[r²SCAN+rVV10, against HSE06's band edges] orthorhombic SnO (space group #31), nitrogen on the oxygen site: defect's acceptor level, above the valence-band top = 0.27 eV, defect's deepest level, from the nearer band edge = 0.27 eV
[r²SCAN, against HSE06's band edges] monoclinic Cu2HgGeSe2S2 (space group #5), oxygen interstitial defect: defect's acceptor level, above the valence-band top = 0.62 eV, defect's deepest level, from the nearer band edge = 0.14 eV
[a hydrogen-like model (on r²SCAN+rVV10's band mass)] trigonal Be4PoSe3 (space group #156), hydrogen interstitial defect (remark: a hydrogen-like estimate): defect's acceptor level, above the valence-band top = 0.09 eV, defect's deepest level, from the nearer band edge = 0.09 eV
[a hydrogen-like model (on r²SCAN+rVV10's band mass)] hexagonal ZnTe (space group #181), silver on the zinc site (remark: a hydrogen-like estimate): defect's acceptor level, above the valence-band top = 0.02 eV, defect's deepest level, from the nearer band edge = 0.02 eV
[a hydrogen-like model (on r²SCAN's band mass)] tetragonal ordered Cd0.5Zn0.5SiP2 (space group #82), lithium on the cadmium site (remark: a hydrogen-like estimate): defect's acceptor level, above the valence-band top = 0.04 eV, defect's deepest level, from the nearer band edge = 0.04 eV